{"compound": "Fe3F8·2H2O", "space_group": "No. 2", "method": "r2SCAN+U", "mean Bader basin volume V_Bader of Fe [Å3]": 8.0, "mean Bader basin volume V_Bader of O [Å3]": 18.4, "mean Bader basin volume V_Bader of H [Å3]": 1.8, "mean Bader basin volume V_Bader of F [Å3]": 14.6}
{"compound": "MnPS3", "space_group": "No. 148", "method": "r2SCAN+rVV10", "mean Bader basin volume V_Bader of Mn [Å3]": 11.6, "mean Bader basin volume V_Bader of P [Å3]": 10.9, "mean Bader basin volume V_Bader of S [Å3]": 26.4}
{"compound": "Cu2RuZr3", "space_group": "No. 123", "method": "r2SCAN meta-GGA", "mean Bader basin volume V_Bader of Zr [Å3]": 14.8, "mean Bader basin volume V_Bader of Ru [Å3]": 22.2, "mean Bader basin volume V_Bader of Cu [Å3]": 18.7}
{"compound": "η-carbide-type Fe3NW3", "method": "r2SCAN meta-GGA", "mean Bader basin volume V_Bader of W [Å3]": 14.9, "mean Bader basin volume V_Bader of Fe [Å3]": 10.9, "mean Bader basin volume V_Bader of N [Å3]": 8.7}
{"compound": "AlAs2O7Rb", "space_group": "No. 2", "method": "r2SCAN meta-GGA", "mean Bader basin volume V_Bader of Rb [Å3]": 25.6, "mean Bader basin volume V_Bader of Al [Å3]": 3.2, "mean Bader basin volume V_Bader of As [Å3]": 7.6, "mean Bader basin volume V_Bader of O [Å3]": 15.5}
{"compound": "MnMoTi2", "space_group": "No. 123", "method": "r2SCAN meta-GGA", "mean Bader basin volume V_Bader of Ti [Å3]": 11.2, "mean Bader basin volume V_Bader of Mo [Å3]": 21.6, "mean Bader basin volume V_Bader of Mn [Å3]": 18.6}
{"compound": "FeGa2Ru3", "space_group": "No. 123", "method": "r2SCAN meta-GGA", "mean Bader basin volume V_Bader of Fe [Å3]": 10.0, "mean Bader basin volume V_Bader of Ru [Å3]": 16.0, "mean Bader basin volume V_Bader of Ga [Å3]": 10.8}
{"compound": "Br8Ca3Pb", "space_group": "No. 186", "method": "r2SCAN+rVV10", "mean Bader basin volume V_Bader of Ca [Å3]": 13.7, "mean Bader basin volume V_Bader of Pb [Å3]": 25.2, "mean Bader basin volume V_Bader of Br [Å3]": 42.0}
{"compound": "brannerite-type O6PuTi2", "method": "r2SCAN+U", "mean Bader basin volume V_Bader of Pu [Å3]": 15.8, "mean Bader basin volume V_Bader of Ti [Å3]": 6.9, "mean Bader basin volume V_Bader of O [Å3]": 13.7}
{"compound": "Cl6Cs2PdZn", "space_group": "No. 139", "method": "r2SCAN+rVV10", "mean Bader basin volume V_Bader of Cs [Å3]": 35.6, "mean Bader basin volume V_Bader of Zn [Å3]": 11.4, "mean Bader basin volume V_Bader of Pd [Å3]": 17.1, "mean Bader basin volume V_Bader of Cl [Å3]": 28.2}
{"compound": "Co2GaY2", "space_group": "No. 71", "method": "r2SCAN meta-GGA", "mean Bader basin volume V_Bader of Y [Å3]": 16.4, "mean Bader basin volume V_Bader of Co [Å3]": 19.8, "mean Bader basin volume V_Bader of Ga [Å3]": 21.7}
{"compound": "O4WZn", "space_group": "No. 14", "method": "r2SCAN meta-GGA", "mean Bader basin volume V_Bader of Zn [Å3]": 9.0, "mean Bader basin volume V_Bader of W [Å3]": 8.6, "mean Bader basin volume V_Bader of O [Å3]": 12.3}
{"compound": "MoTi4V2", "space_group": "No. 166", "method": "r2SCAN meta-GGA", "mean Bader basin volume V_Bader of Ti [Å3]": 12.8, "mean Bader basin volume V_Bader of V [Å3]": 17.4, "mean Bader basin volume V_Bader of Mo [Å3]": 26.3}
{"compound": "Nb3V5", "space_group": "No. 65", "method": "r2SCAN meta-GGA", "mean Bader basin volume V_Bader of Nb [Å3]": 17.7, "mean Bader basin volume V_Bader of V [Å3]": 13.6}
{"compound": "La4Ir2S", "space_group": "C2/m", "method": "r2SCAN meta-GGA", "mean Bader basin volume V_Bader of La [Å3]": 27.6, "mean Bader basin volume V_Bader of Ir [Å3]": 35.9, "mean Bader basin volume V_Bader of S [Å3]": 32.9}
{"compound": "Au5CuY6", "space_group": "No. 65", "method": "r2SCAN meta-GGA", "mean Bader basin volume V_Bader of Y [Å3]": 15.8, "mean Bader basin volume V_Bader of Cu [Å3]": 24.0, "mean Bader basin volume V_Bader of Au [Å3]": 30.8}